Computed values

* Zr9C2N4 (#165): r2SCAN calculated band gap Eg 0.00 eV
* KRh8Sb5 (P4/mmm): r2SCAN magnetic moment 0.00 μB/atom
* GeSe2 (#122): PBEsol arithmetic mean of the Voigt and Reuss shear moduli 11.31 GPa, modulus of elasticity (Hill average) 28.20 GPa, second-order elastic constant C11 35.42 GPa, second-order elastic constant C12 -0.54 GPa, second-order elastic constant C13 21.77 GPa, second-order elastic constant C33 36.70 GPa [measured: GeSe2 (amorphous): shear modulus = 11 GPa, Young's modulus = 27.5 GPa]
* CsCaAt3 (P63/mmc): r²SCAN+D3(BJ)-ATM atomic volume 49.1 Å³ per atom
* TiMoAu (#129), on the lattice of TiNbAu: HSE06 calculated band gap Eg 0.00 eV
* LaSc5Al3 (#193): r2SCAN minimum Sc–Al interatomic distance 2.77 Å, closest La–La contact distance 3.13 Å, closest Sc–Sc contact distance 3.13 Å
* Zn3In2Se6 (#146), In vacancy, site 3a at 0 0 0.5, in the growth that favours it most: r²SCAN+rVV10 with HSE06 band edges (remark: further charges may be stable) defect formation energy at the valence band maximum (q = +3) 1.77 eV, defect formation energy at the valence band maximum (q = +2) 1.61 eV, defect formation energy at the valence band maximum (q = +1) 1.97 eV, defect formation energy at the valence band maximum (q = 0) 2.48 eV, defect formation energy at the valence band maximum (q = -1) 2.99 eV, defect formation energy at the valence band maximum (q = -2) 4.03 eV
* B4PAs2Sb (#160): SevenNet-l3i5 (machine-learned potential) lowest q = 0 optical phonon frequency ν_opt (minus sign if imaginary) 79.22 cm-1
* PdCu2AgAu (#12): r2SCAN (ρλ)_max (worst transport axis) 12.1 ×10⁻¹⁶ Ω m²
* C15H13ClN2O (P21): r²SCAN+rVV10 electric field gradient Vzz at O -13.7 ×10²¹ V/m², O quadrupolar asymmetry parameter ηQ 0.41, abs(CQ) for O 8.51 MHz, highest zero-field quadrupole resonance frequency of the O nuclei 2.48 MHz, electric field gradient Vzz at Cl 34.1 ×10²¹ V/m², Cl quadrupolar asymmetry parameter ηQ 0.14
* Li2PbSiSe3S (#8): r²SCAN shifted to the HSE06 gap n at 589 nm along the indicatrix axis 60° from the crystallographic c axis 2.79, index of refraction at 589 nm along a principal axis tilted 19° from a 2.95, real part of the refractive index for E ∥ b at 589 nm 3.08
* GaAlB2As4 (Amm2): MACE-MPA-0+D3(BJ) (machine-learned potential) lowest q = 0 optical phonon frequency ν_opt (minus sign if imaginary) 73.18 cm-1
* InF (#129): r²SCAN+rVV10 orbital-resolved DOS at EF for In 5s (eV⁻¹ per In atom) 0.058, orbital-resolved DOS at EF for In 5p (eV⁻¹ per In atom) 0.070, orbital-resolved DOS at EF for F 2p (eV⁻¹ per F atom) 0.014
* Cd5BeSSe5 (#156): PBEsol (remark: doubtful: the cell is unstable against strain in DFT) second-order elastic constant C11 36.35 GPa, second-order elastic constant C12 75.82 GPa, second-order elastic constant C13 42.41 GPa, second-order elastic constant C33 105.6 GPa, second-order elastic constant C44 12.79 GPa
* MgZr4In (#65): r2SCAN atomic volume 22.6 Å³ per atom
* rock-salt MgO, Ga substituting for Mg, in the growth that favours it most: r²SCAN with HSE06 band edges (remark: further charges may be stable) formation energy (EF = Eg/2) 0.24 eV
* Cd5TeS4 (#119), S antisite on the Cd site, site 4e at 0 0 0.19: r²SCAN+rVV10 with HSE06 band edges number of unpaired electrons in the +1 charge state 1, number of unpaired electrons in the 0 charge state 0.00, number of unpaired electrons in the -2 charge state 0.00
* Y5Cu2Bi (#140): r2SCAN formation energy per atom -0.41 eV/atom
* BaPaO3 (Pm-3m): PBEsol+U (remark: has imaginary modes) high-frequency dielectric constant 4.57, refractive index n 2.14, birefringence δ 0.000, sub-gap reflectivity R 0.132, electronic polarizability volume 11.8 Å³ per formula unit, ωLO,max 646 cm-1
* Ni4Rh3Zn (I4/mmm): r²SCAN with spin–orbit coupling total spin magnetisation (μ₀M_spin) 0.65 T
* Fe2Ni2Pd3 (C2/m): r²SCAN with spin–orbit coupling total spin magnetisation (μ₀M_spin) 1.14 T
* CsBiCuBr5 (#15): r²SCAN+rVV10 energy above hull (E_hull) 62 meV atom⁻¹, atomisation energy per atom 2.85 eV/atom, density 4.75 g/cm^3, formation energy E_f calculated with spin–orbit coupling (SOC) -0.953 eV/atom
* Sc4SeS5 (C2/m), Se on S's site, site 4i at 0.34 0 0.67, in the growth that favours it most: r²SCAN with HSE06 band edges (remark: further charges may be stable) formation energy (EF = Eg/2) -0.05 eV
* RuIn3(101) covered by CoGa(110): r²SCAN+rVV10 minimum atom–atom distance between film and substrate 2.43 Å, interface dipole (ID) 0.93 eV
* SnSiP3 (#62): r²SCAN with spin–orbit coupling (remark: The undoped crystal's own electrons and holes change the coefficient by 10 μV/K or more up to 10²¹ per cm³ at 300 K, up to 10²¹ at 600 K and up to 10²¹ at 900 K, and the second set's often at heavier doping and lower temperature too. Those values, of which some even have their sign reversed, hang on the overlap, and on giving electrons and holes the same relaxation time. r2SCAN can close a real gap. HSE06 gives these bands no gap) intrinsic Seebeck coefficient at 300 K with DOS scattering -15 μV/K, intrinsic Seebeck coefficient at 600 K with DOS scattering -14 μV/K, intrinsic Seebeck coefficient at 900 K with DOS scattering -14 μV/K
* MnIr2 (#8): r2SCAN elastic modulus c44 138 GPa, elastic modulus c55 140 GPa, elastic modulus c66 115 GPa, elastic modulus c15 -26.3 GPa, elastic modulus c25 10.0 GPa, elastic modulus c35 19.5 GPa
* ZnCrP2O7 (#2): r²SCAN+U bulk elastic modulus 122 GPa
* CaNiPN (#129): r²SCAN+rVV10 calculated band gap Eg 0.00 eV
* 1L-WSe2/1L-HfSSe: r²SCAN+rVV10 with HSE06 band edges (remark: this method failed a lab check: barrier for holes) hole barrier from HfSSe into WSe2 -0.932 eV
* Y6CN2S3 (C2/m): r2SCAN electric field gradient Vzz at C 0.25 ×10²¹ V/m², C quadrupolar asymmetry parameter ηQ 0.00, electric field gradient Vzz at N 0.22 ×10²¹ V/m², N quadrupolar asymmetry parameter ηQ 0.04, abs(CQ) for N 0.110 MHz, highest zero-field quadrupole resonance frequency of the N nuclei 0.083 MHz
* Na2PdF4 (#14), hole carriers: r²SCAN with spin–orbit coupling peak τ-scaled power factor σS²/τ at 300 K 22 ×10¹⁰ W/(m K² s), peak τ-scaled power factor σS²/τ at 600 K 31 ×10¹⁰ W/(m K² s), peak τ-scaled power factor σS²/τ at 900 K 35 ×10¹⁰ W/(m K² s)
* Mg7TiH16 (#225), neutral Ti antisite on the Mg site (site 2 of 2), 24-atom cell: PBEsol+DMFT highest long-lived on-site d-electron moment in the paramagnetic (PM) phase 1.072 Bohr magnetons, largest equal-time local magnetic moment of any d shell 1.867 Bohr magnetons